[r2SCAN] Ga₄In₇Sr₃ (space group #12): unit cell volume = 719.3 Å³, number of formula units Z = 2